Computed values

Formula	Space group	Functional	Result
Cs2LiLaI6	P-3m1	r²SCAN+rVV10	electron mass (in the ab plane) 1.6 m_e; electron mass (along c) 2.3 m_e
monoclinic Gd2Ta2O7Cl2	C2/m	r²SCAN	electron mass (along b) 1.1 m_e; electron mass (at 2° from c) 3.3 m_e
SrHgRe2O8	C2/m	r²SCAN+rVV10	electron mass (along b) 1.4 m_e; electron mass (along a) 1.4 m_e; electron mass (along c) 5.3 m_e
Zn2Sn2Sb3P	C2	r²SCAN+rVV10	electron mass (at 18° from a) 0.096 m_e; electron mass (along b) 0.12 m_e; electron mass (at 18° from the normal to the ab plane) 0.16 m_e
monoclinic Cs3LaPu2S6	C2/m	r²SCAN+rVV10	electron mass (along a) 7.9 m_e; electron mass (along b) 8.8 m_e
monoclinic PN2H	P2/c	r²SCAN	electron mass (at 11° from the normal to the bc plane) 0.72 m_e; electron mass (along b) 1.2 m_e; electron mass (at 11° from c) 5.8 m_e
AgGeTaO5	C2/c	r²SCAN	electron mass (at 3° from the normal to the ab plane) 0.53 m_e; electron mass (along b) 0.65 m_e; electron mass (at 3° from a) 1.0 m_e
Ca3C3Se	Cmmm	r²SCAN	electron mass (along b) 0.22 m_e; electron mass (along c) 0.81 m_e; electron mass (along a) 1.3 m_e